{"compound": "MgV5O10", "space_group": "P1", "method": "r2SCAN+U", "mean atomic volume [Å³/atom]": 11.0}